{"compound": "Li2NiCl4 (lithium nickel chloride)", "space_group": "Cmmm", "method": "r2SCAN+U", "ΔE to next VB (same spin) [eV]": 0.03}